DFT results

Formula & Symmetry & System & Functional & Remark & Result \\
\hline
orthorhombic Y$_{6}$ZnGa$_{2}$ & Immm & - & r²SCAN & - & free-carrier plasma frequency 1.42 eV; rms Fermi velocity ⟨v_F²⟩^(1/2) 1.90 ×10⁵ m/s; electrical resistivity times electron MFP 49.2 ×10⁻¹⁶ Ω m²; lowest free-carrier plasma energy 1.29 eV; maximum plasma energy ħω_p 1.65 eV; resistivity–mean free path product along the best axis 37.2 ×10⁻¹⁶ Ω m² \\
orthorhombic Nb$_{5}$Zn & Cmmm & - & r²SCAN & - & unscreened free-electron (Drude) plasma energy 5.06 eV; lowest bare plasma energy over all polarisations 4.28 eV; energy of the lowest-lying plasmon 19.63 eV; localised surface plasmon Q factor (−ε$_{1}$/ε$_{2}$) for 633 nm light 0.33; solar absorptance α$_{s}$ (opaque) 34 %; visible light transmittance of a 10 nm film 17 % \\
monoclinic Ag$_{5}$Au$_{4}$Zn$_{2}$ & P2/m & - & r²SCAN & - & Fermi-level DOS including spin-orbit effects 0.25 per eV per atom \\
rhombohedral ordered Mg$_{0.5}$Hg$_{0.5}$S$_{0.75}$Se$_{0.25}$ & R3m & - & PET-OMat-S (machine-learned potential) & - & C$_{44}$ 14.57 GPa; Voigt-Reuss-Hill Poisson ratio ν$_{VRH}$ 0.349; polycrystalline longitudinal sound velocity 3.773 km/s; polycrystalline transverse sound velocity 1.819 km/s; elastic-constant Debye temperature T$_{D}$ 205.9 K \\
Rh2S3 & Pbcn & - & r²SCAN & - & conduction-band density-of-states effective mass 2.0 m₀; CB effective density of states at 300 K 7.3e+19 cm^-3; CB1–CB2 separation 0.01 eV; hole effective mass 0.78 m₀; hole density-of-states effective mass 0.84 m₀; effective density of states for holes at T = 300 K 1.9e+19 cm^-3 \\
trigonal Mg$_{2}$SnF$_{6}$ & P$\bar{3}$1m & - & r²SCAN & - & bulk modulus B 75 GPa \\
bilayer with WSi$_{2}$N$_{4}$ on top of MoTeS & - & - & r2SCAN+rVV10 with HSE06 band edges & this method failed a lab check: barrier for holes & band offset VBM(bottom layer) − VBM(top layer) -0.579 eV \\
tetragonal LiCr$_{2}$AlSi$_{2}$ & P4mm & - & r²SCAN & - & formation energy from the elements -0.1 eV per atom \\
monoclinic YBiO$_{4}$ & P2$_{1}$/c & at T = 300 K & r²SCAN & - & intragrain lattice thermal conductivity along a for a grain size of 100 nm 1.6 W m-1 K-1; single-grain lattice thermal conductivity κ$_{l}$ (b axis, 100 nm grain) 2.2 W m-1 K-1; phonon thermal conductivity in the c direction inside one 100 nm grain 2.4 W m-1 K-1 \\
Rh8Sn & I4/mmm & - & AM05 & - & D(E) averaged from about 0.2 eV below to about 0.2 eV above E$_{F}$ 1.612 states/eV per atom \\
melt-quenched amorphous Ge$_{25}$P$_{6}$Se$_{69}$ (at.%) & - & - & r²SCAN & a learned potential made the glass & static relative permittivity 8.145 \\
ZrTaVO6 & P42nm & - & r2SCAN+U & - & formation energy from the elements -3.2 eV per atom \\
Na2H4InO4Cl & P4/nmm & - & HSE & - & computed min. direct gap 5.197 eV \\
Y2MgSe4 & Fd-3m & - & AMSET without the carriers' screening of phonons (r2SCAN's bands fitted to HSE06's, with spin-orbit coupling) & - & AMSET-calculated electron mobility μ$_{e}$ at 600 K 18 cm2/V·s; peak n-type thermoelectric power factor S²σ at 600 K from AMSET 2.6 μW/(cm K²); AMSET thermopower at n = 10¹⁹ cm⁻³ and T = 600 K -260 μV/K; peak n-type ZT at 600 K with an assumed lattice thermal conductivity 0.14; AMSET electron mobility along the second-best axis at 600 K 18 cm2/V·s; electron POP scattering rate at 600 K (undoped crystal) 234.6 per ps \\
monoclinic Ca$_{2}$ScIrO$_{6}$ & C2/m & - & r²SCAN & - & net spin moment 0.2 μB/atom \\
VSn$_{2}$/AlGaN$_{2}$(0001) contact & - & - & r²SCAN & - & interfacial energy γ 1.31 J m-2 \\